HfLa₃Sb₅ (P6₃/mcm) by r2SCAN+rVV10 -> energy above the convex hull 0.0 meV per atom, energy of cohesion 4.92 eV per atom, Fermi-level density of states 0.31 per eV per atom, Sommerfeld parameter γ from the bare DOS at EF 6.48 mJ/(mol K²), density ρ 7.85 g/cm³, formation energy with SOC -1.224 eV per atom
IrSc₂Sn (P4/mmm) by r²SCAN -> energy above the convex hull 72 meV per atom, energy of cohesion 5.45 eV per atom, Fermi-level density of states 0.55 per eV per atom, Sommerfeld parameter γ from the bare DOS at EF 5.24 mJ/(mol K²), density ρ 8.46 g/cm³, formation energy with SOC -0.827 eV per atom
O₆RuScY (P3̄1c) by r²SCAN -> energy above the convex hull 84 meV per atom, energy of cohesion 6.02 eV per atom, Fermi-level density of states 0.38 per eV per atom, Sommerfeld parameter γ from the bare DOS at EF 8.10 mJ/(mol K²), density ρ 4.85 g/cm³
Au₄Ca₂Ge₃Sn (P4̄m2) by r²SCAN -> energy above the convex hull 48 meV per atom, energy of cohesion 3.74 eV per atom, Fermi-level density of states 0.35 per eV per atom, Sommerfeld parameter γ from the bare DOS at EF 8.2 mJ/(mol K²), density ρ 9.35 g/cm³, formation energy with SOC -0.480 eV per atom
Ag₃Al₂Ga₃ (C2/m) by r²SCAN -> energy above the convex hull 132 meV per atom, energy of cohesion 2.94 eV per atom, Fermi-level density of states 0.28 per eV per atom, Sommerfeld parameter γ from the bare DOS at EF 5.28 mJ/(mol K²), density ρ 6.61 g/cm³
Ga₂Ge₅La₅ (C2/m) by r²SCAN -> energy above the convex hull 50 meV per atom, energy of cohesion 4.58 eV per atom, Fermi-level density of states 0.46 per eV per atom, Sommerfeld parameter γ from the bare DOS at EF 13.1 mJ/(mol K²), density ρ 6.49 g/cm³
HgN₂Th₂ (I4/mmm) by r²SCAN -> energy above the convex hull 0.0 meV per atom, energy of cohesion 5.90 eV per atom, Fermi-level density of states 0.32 per eV per atom, Sommerfeld parameter γ from the bare DOS at EF 3.75 mJ/(mol K²), density ρ 10.59 g/cm³, formation energy with SOC -1.531 eV per atom
La4As3 (R-3m) by r2SCAN+rVV10 -> energy above the convex hull 56 meV per atom, energy of cohesion 5.24 eV per atom, Fermi-level density of states 0.44 per eV per atom, Sommerfeld parameter γ from the bare DOS at EF 7.28 mJ/(mol K²), density ρ 5.73 g/cm³
TaVPd14 (P4/mmm) by r²SCAN -> energy above the convex hull 31 meV per atom, energy of cohesion 4.62 eV per atom, Fermi-level density of states 0.92 per eV per atom, Sommerfeld parameter γ from the bare DOS at EF 34.6 mJ/(mol K²), density ρ 11.98 g/cm³, formation energy with SOC -0.241 eV per atom
CaIrMg (Pnma) by r²SCAN -> energy above the convex hull 63 meV per atom, energy of cohesion 4.00 eV per atom, Fermi-level density of states 0.45 per eV per atom, Sommerfeld parameter γ from the bare DOS at EF 3.18 mJ/(mol K²), density ρ 6.86 g/cm³, formation energy with SOC -0.320 eV per atom
Y3RhGa3Si2 (P-62m) by r²SCAN -> energy above the convex hull 66 meV per atom, energy of cohesion 4.81 eV per atom, Fermi-level density of states 0.22 per eV per atom, Sommerfeld parameter γ from the bare DOS at EF 4.68 mJ/(mol K²), density ρ 6.14 g/cm³
BaPt₂Zn₃ (Cmcm) by r²SCAN -> energy above the convex hull 0.0 meV per atom, energy of cohesion 3.63 eV per atom, Fermi-level density of states 0.42 per eV per atom, Sommerfeld parameter γ from the bare DOS at EF 6.00 mJ/(mol K²), density ρ 10.11 g/cm³, formation energy with SOC -0.646 eV per atom
Ge₂SnY (P4/mmm) by r²SCAN -> energy above the convex hull 166 meV per atom, energy of cohesion 4.13 eV per atom, Fermi-level density of states 0.48 per eV per atom, Sommerfeld parameter γ from the bare DOS at EF 4.52 mJ/(mol K²), density ρ 6.70 g/cm³, formation energy with SOC -0.350 eV per atom
Zr2CoSi2 (C2/m) by r²SCAN -> energy above the convex hull 0.0 meV per atom, energy of cohesion 5.98 eV per atom, Fermi-level density of states 0.37 per eV per atom, Sommerfeld parameter γ from the bare DOS at EF 4.40 mJ/(mol K²), density ρ 6.18 g/cm³
CuPdSr₂ (P2₁/m) by r²SCAN -> energy above the convex hull 8 meV per atom, energy of cohesion 3.25 eV per atom, Fermi-level density of states 0.45 per eV per atom, Sommerfeld parameter γ from the bare DOS at EF 4.24 mJ/(mol K²), density ρ 5.17 g/cm³
BaGa (P1̄) by r²SCAN -> energy above the convex hull 4 meV per atom, energy of cohesion 2.92 eV per atom, Fermi-level density of states 0.56 per eV per atom, Sommerfeld parameter γ from the bare DOS at EF 2.62 mJ/(mol K²), density ρ 5.14 g/cm³